crystal; space group; theory; remark; result
NaCl-type LiBr; -; LDA; -; unit cell volume (Z = 4) 151.5 Å³
TiFeSb; F-43m; rSCAN; doubtful; unit cell volume (Z = 4) 214.6 Å³
CoCuSn4; P4/mmm, #123; PET-OMat-S (machine-learned potential); -; unit cell volume (6 atoms) 127.4 Å³
GaSbSeTe2; Imm2, #44; PBEsol; -; "unit cell volume 530.4 Å³; number of formula units Z 4; volume per atom 26.52 Å³"
La2Ti4O11; P321; r2SCAN; -; "unit cell volume 396.4 Å³; number of atoms in the cell 34"
CoGeN2; P63/mmc, #194; r2SCAN; -; volume of the conventional unit cell (8 atoms) 80.90 Å³
CoPdPtNi; Pm; PET-OMat-S (machine-learned potential); -; "unit cell volume 106.3 Å³; number of atoms in the cell 8; volume per atom 13.29 Å³"
CoAl4; R-3m, #166; PBE; -; "cell volume (hexagonal axes) 222.2 Å³; number of formula units Z 3"
SnO2; I-4; r2SCAN; -; "unit-cell volume (24 atoms) 581.7 Å³; volume per atom 24.24 Å³"
LiAgS; F-43m, #216; r2SCAN+rVV10; -; volume of the unit cell (Z = 4) 210.6 Å³
Ti4C3; Cmmm, #65; SCAN+rVV10; -; "unit cell volume 160.2 Å³; number of formula units Z 2"
SrYIr4; F-43m, #216; mBEEF; -; unit-cell volume (Z = 4) 430.1 Å³
Ca(OH)2·H2O; Pmc21; r2SCAN+D3; -; "cell volume V 130.4 Å³; number of atoms in the cell 16; volume per atom 8.150 Å³"
Zr2GeSiO8; P-4m2; rigid-ion Morse (force field); -; cell volume (12 atoms) 305.7 Å³
KN3; P4/mmm; r2SCAN+rVV10; -; unit cell volume (4 atoms) 66.72 Å³
RhNi2AgAl4; P4/mmm, #123; HISS+SOC; -; "conventional cell volume (Z = 1) 105.0 Å³; volume per atom 13.12 Å³"
Cd4MgSe5; I-4, #82; MACE-MPA-0 (machine-learned potential); -; "unit-cell volume 591.8 Å³; number of atoms in the cell 20"
ZrTiO4; Cmmm; PET-MAD-S 1.6 (machine-learned potential); -; "cell volume 139.4 Å³; number of atoms in the cell 12"
BaRh2GaAs; I4mm, #107; PBEsol; -; "volume of the conventional unit cell 204.3 Å³; number of atoms in the cell 10"
Ba4Fe3F14; P-62m, #189; PBE+U; -; cell volume V (Z = 1) 342.1 Å³
double perovskite Ca2AlTaO6; -; RPBE; -; "cell volume V 233.0 Å³; number of atoms in the cell 20"
Ba2MgCdAu4Zn4; C2/m, #12; HSE06; -; "unit cell volume 555.0 Å³; number of atoms in the cell 24; volume per atom 23.13 Å³"
Cu2SnS2Se; Cmc21, #36; r2SCAN; -; unit cell volume (24 atoms) 505.0 Å³
MgCu2GeTe4; I-4, #82; PBE; -; unit cell volume (Z = 2) 469.2 Å³
HfMoN; P4/nmm, #129; r2SCAN; -; volume of the unit cell (Z = 2) 78.78 Å³
orthorhombic BaGe2; -; r2SCAN+rVV10; -; "unit cell volume 718.8 Å³; number of formula units Z 8; volume per atom 29.95 Å³"
Hf5Sn2Sb2; Cmcm, #63; r2SCAN; -; "unit-cell volume (Z = 4) 777.2 Å³; volume per atom 21.59 Å³"
B3 MgTe; -; r2SCAN; -; unit cell volume (8 atoms) 270.3 Å³
Ca2Nb2O7; C2/m, #12; PBEsol; -; "volume of the conventional unit cell 348.6 Å³; number of formula units Z 2"
GaSb; R-3m, #166; LAK; -; "cell volume (hexagonal axes, 12 atoms) 372.9 Å³; volume per atom 31.08 Å³"
Hf2Ni3CuAl2; P3m1, #156; SevenNet-0 (machine-learned potential); -; "cell volume (Z = 1) 117.8 Å³; volume per atom 14.72 Å³"
meridianiite-type MgCrO4·11H2O; -; r2SCAN+rVV10; -; "cell volume 696.5 Å³; number of formula units Z 2"